Calculated properties

With GGA-PBEsol, we obtain for monoclinic Bi3Sb2Te2 (space group C2/m, No. 12) a conventional cell volume of 474.6 Å³ and a number of atoms in the cell of 14. With r²SCAN, we obtain for Hf12O23 (space group Cm) a conventional cell volume (70 atoms) of 1004 Å³. With r2SCAN+rVV10, we obtain for orthorhombic rubidium terbium zinc telluride (RbTbZnTe3) (space group Cmcm, No. 63) a conventional cell volume of 812.4 Å³ and a number of atoms in the cell of 24. With r2SCAN+D4, we obtain for rhombohedral Bi2SeS2 (space group R-3m, No. 166) a conventional cell volume (hexagonal axes, 15 atoms) of 411.0 Å³. Calculations on AlB2-type LuB2 (space group P6/mmm) with GGA-PBEsol yield a conventional cell volume of 32.58 Å³ and a number of formula units Z of 1. Calculations on orthorhombic intermetallic Ir7Pt (space group Cmmm, No. 65) with GGA-PBEsol yield a conventional cell volume of 227.1 Å³, a number of atoms in the cell of 16 and a volume per atom of 14.19 Å³. With EAM (force field), we obtain for monoclinic intermetallic Fe3Ni (space group C2/m, No. 12) a conventional cell volume of 92.21 Å³ and a number of formula units Z of 2. With HSE, we obtain for monoclinic InB3As4 (space group Cm, No. 8) a conventional cell volume (16 atoms) of 268.4 Å³ and a volume per atom of 16.77 Å³.